Calculated properties

| formula | space group | method | result |
|---|---|---|---|
| VPbF6 | P-1 | r2SCAN+U shifted to the HSE06 gap | index of refraction at 589 nm approximately perpendicular to the bc-plane 1.68; refractive index for 589 nm light polarised at an angle of 40° to the b-axis 1.72; refractive index at 589 nm at 44° to the c axis 1.73 |
| gillespite I (FeBaSi4O10) | - | DFT (LDA) | total magnetic moment per atom 0.25 μB/atom |
| SrCo2Ga2 | I4/mmm | DFT-r2SCAN | elastic stiffness C11 146 GPa; elastic stiffness C12 4.2 GPa; elastic stiffness C13 35.8 GPa; elastic stiffness C33 70.1 GPa; elastic stiffness C44 37.2 GPa; elastic stiffness C66 28.6 GPa |
| TbSF | P4/nmm | DFT-r2SCAN | pressure coefficient dω/dp of the highest optical phonon 4.3 cm-1/GPa; Grüneisen constant of the highest-frequency vibration 1.36; minimum mode Grüneisen parameter γ_min (ω ≥ 50 cm-1) 1.36; K0 117 GPa |